First-principles data

Task: estimate the HSE06 result for CsPSSe$_2$ (space group Immm).
Answer: unit cell volume (20 atoms) 718.2 Å³ and volume per atom 35.91 Å³